Simulation summary

| Compound | Symmetry | System | measured | Method | Remark | Result |
|---|---|---|---|---|---|---|
| vanadium(II) oxide (VO) | C2/m | - | - | r²SCAN+U | - | B0 184 GPa |
| sodium strontium beryllium fluoride (NaSrBeF₅) | C2/c | - | - | r2SCAN | - | closest Be–F contact distance 1.54 angstrom; closest Na–F contact distance 2.05 angstrom; closest Sr–F contact distance 2.26 angstrom |
| yttrium aluminum carbide (Y₃AlC₃) | Pmma | - | - | HSE06 + spin-orbit coupling | - | undoped electrical conductivity over relaxation time along the c axis at 300 K 130 ×10¹⁸ per Ω m s; undoped electrical conductivity over relaxation time along the c axis at 600 K 130 ×10¹⁸ per Ω m s; undoped electrical conductivity over relaxation time along the c axis at 900 K 120 ×10¹⁸ per Ω m s |
| strontium palladium iridium oxide (SrPdIrO₆) | P3̄1c | - | - | r2SCAN | - | square root of the per-axis mean-square displacement (MSD) of Sr at 298 K 0.089 angstrom; square root of the per-axis mean-square displacement (MSD) of Pd at 298 K 0.070 angstrom; square root of the per-axis mean-square displacement (MSD) of Ir at 298 K 0.070 angstrom; square root of the per-axis mean-square displacement (MSD) of O at 298 K 0.095 angstrom |
| rubidium silver manganese bromide (Rb₃AgMn₂Br₈) | P3̄m1 | - | - | HSE06 | - | computed minimum direct energy gap 3.71 eV |
| anhydrite (CaSO4) | Cmcm | (001) surface, ending in O over CaSO2, from the bulk band edges | - | HSE06 | - | surface electron affinity χ 0.52 eV |
| Pt₃Ti–a-HfO₂ interface | - | - | - | r2SCAN | a learned potential made the glass | work function Φ of the detached electrode 4.452 eV; unrelaxed W_sep 2.200 J/m^2 |
| Ni₃Ir₈ intermetallic | C2/m | - | - | r2SCAN | - | shear modulus G 171 GPa; E 436 GPa; Poisson's ratio σ 0.28; ρ_calc 19.4 g/cm³; bulk modulus (K) 325 GPa; universal anisotropy index A^U 0.37 |
| VRh₃/H-terminated diamond(100) Schottky junction | - | - | - | r2SCAN | - | interfacial energy 2.81 J/m^2 |
| bismuth manganese trioxide (BiMnO₃) | Pnma | - | BiMnO3 (phase not stated): saturation moment per atom 0.72 μB (bulk, low temperature, per perovskite unit cell) | r2SCAN | - | magnetization M 0.80 Bohr magnetons per atom |
| ZnInGa3 | I4mm | - | - | r2SCAN | - | interband ε2 at 3 eV 11; interband ε2 at 5 eV 2.2 |
| calcium yttrium silicide (CaY₂Si₂) | P4/mbm | - | - | r2SCAN | - | per-atom electron population of the occupied Y(4d) states 2.2; yttrium 4d band centre (filled states only, Fermi level at zero) -1.76 eV; per-atom electron population of the occupied Si(3p) states 3.3; silicon 3p band centre (filled states only, Fermi level at zero) -2.38 eV |